Computed values

cubic ScMgCuAg in F-43m, no. 216 / DFT-r2SCAN / plasma frequency ωp: 5.73 eV / root-mean-square Fermi velocity: 6.12 ×10⁵ m/s / product of resistivity and mean free path: 9.65 ×10⁻¹⁶ Ω m²